First-principles data

r2SCAN run on LiMg2ReO6 in R3 finished: conventional cell volume (hexagonal axes, Z = 3) = 309.3 Å³, volume per atom = 10.31 Å³
r2SCAN run on V3W3Si2 in R32 finished: conventional cell volume (hexagonal axes) = 329.8 Å³, number of formula units Z = 3, volume per atom = 13.74 Å³
PBEsol run on ordered Zr0.5Ti0.5O2 in P-4m2 finished: conventional cell volume (6 atoms) = 62.14 Å³
r2SCAN run on Ta4Co3Au2 in I4/mmm finished: conventional cell volume (Z = 2) = 278.8 Å³
r2SCAN run on Ti2Nb2VB6 in Cmmm finished: conventional cell volume (Z = 2) = 222.0 Å³
r2SCAN run on BeZn2Se2Te in P3m1 finished: conventional cell volume (Z = 1) = 136.3 Å³
r2SCAN+rVV10 run on SrAs2S4 in Cc finished: conventional cell volume (Z = 4) = 713.2 Å³
PET-MAD-S 1.6 (machine-learned potential) run on GaAlN2 in R-3m finished: conventional cell volume (hexagonal axes, 12 atoms) = 105.4 Å³